Computed values

HSE gives La2MnSnO6 (#148) a largest magnitude of the magnetisation integrated over one Mn-centred atomic sphere of 4.22 μ_B.
r2SCAN+U predicts that PtW7O24 (P-1) has a site magnetic moment (max.) of 0.57 μ_B, a magnetization of 0.00 T and a magnetic energy difference ΔE = E_other − EFM (lowest-energy other order) of -7 meV per magnetic atom.
r2SCAN+rVV10 predicts that PtGeS3 (#12) (absolute temperature 300 K) has a median speed of the phonons responsible for heat conduction along the easiest heat-flow direction of 2.9 km s⁻¹ and a median τph (heat carriers, highest-κ direction) of 26 ps.
GGA-PBEsol gives Ga3AlN4 (I-42m) (+2.4% biaxial strain in the (001) plane) a min. optical phonon freq. at Γ (imag. as negative) of 204.1 cm-1, an orientation-averaged phonon thermal conductivity at 300 K of 94.65 W/m·K, a basal-plane (⊥ c) lattice thermal conductivity at T = 300 K of 96.65 W/m·K, a lattice thermal conductivity parallel to c (300 K) of 90.64 W/m·K and a Tr(κL)/3 at 300 K with zero isotopic mass variance of 101.3 W/m·K.
r2SCAN+U gives YTi(PO4)2 (#5) a μ_Ti of 0.70 μ_B.
r2SCAN+rVV10 predicts that the (102) surface of BaCuSF (P4/nmm) has a surface ionisation energy of 3.10 eV.
r2SCAN+rVV10 shifted to the HSE06 gap gives KTbMgBr6 (#163) a RI at 589 nm (polarization ⊥ c) of 1.81 and an index of refraction for c-polarized light (589 nm) of 1.78.
HSE06, as a correction to r2SCAN+rVV10 gives the (110) surface of ZnCN2 (I-42d) a surface HSE06-calculated ionization energy (IE) of 7.49 eV and a depth of the HSE06 conduction band minimum below the vacuum level of 2.55 eV.
HSE06 + spin-orbit coupling gives electrons in CaSnS2 (P21/m) a Seebeck coefficient α for a doping density of 1e+18/cm³ at 900 K of -445 uV/K, a Seebeck coefficient α for a doping density of 1e+19/cm³ at 900 K of -290 uV/K and a Seebeck coefficient α for a doping density of 1e+20/cm³ at 900 K of -135 uV/K.
r2SCAN+rVV10 gives K2CaCeSe4 (#10) a calculated smallest direct gap of 0.99 eV.
r²SCAN gives baddeleyite-type NbNO ((010) in-plane biaxial strain of +1.5%) a static dielectric constant ε0 of 29.8.
optB88-vdW gives Li2Tl2SSe3 (C2) an average volume per atom of 27.0 Å^3/atom.
r2SCAN+rVV10 gives In4SnGeSe8 (#160) a stiffness matrix element C11 of 71.9 GPa, a stiffness matrix element C12 of 49.8 GPa, a stiffness matrix element C13 of 41.5 GPa, a stiffness matrix element C33 of 48.4 GPa and a stiffness matrix element C14 of 3.4 GPa.
r²SCAN predicts that the FeRh3Al4 (111) surface (#123) has a work function of 4.68 eV.
r²SCAN predicts that Cd2SeTe(001) with a NiB overlayer has an interface energy of 1.02 J/m2.
r2SCAN+U and HSE06 gives Y3VO6 (R-3) a maximum polar-mode LO frequency ωLO of 665 cm-1.